{"compound": "Ta₄GeC₂", "space_group": "Cmcm", "method": "r²SCAN", "imaginary part of the interband dielectric function at 0.5 eV": 79, "imaginary part of the interband dielectric function at 0.75 eV": 64, "imaginary part of the interband dielectric function at 1 eV": 45, "imaginary part of the interband dielectric function at 1.25 eV": 35, "imaginary part of the interband dielectric function at 1.5 eV": 27, "imaginary part of the interband dielectric function at 2 eV": 25}
{"compound": "Pd (100) (Fm3̄m)/SrTiO₃ (100) (Pm3̄m) interface", "method": "r2SCAN+rVV10 with HSE06 band edges", "remark": "this method failed a lab check: a barrier's change between two metals on one substrate", "electron Schottky barrier [eV]": 0.683, "hole Schottky barrier [eV]": 2.65}
{"compound": "Mo2S3Te", "space_group": "Pmc21", "system": "sheet, 2 layers", "method": "r2SCAN+rVV10", "remark": "doubtful", "surface ionization potential (IP) [eV]": 6.14}
{"compound": "Ca₅Mg₄Ga", "space_group": "P4/mmm", "method": "r²SCAN", "unscreened free-carrier plasma energy ħω_p [eV]": 4.95, "smallest principal Drude plasma energy ħω_p [eV]": 4.55, "position of the lowest plasmon resonance [eV]": 10.12, "−ε1/ε2 at 633 nm": 0.83, "solar-weighted absorptance of an optically thick sample [%]": 31, "T_vis of a 10 nm film [%]": 42}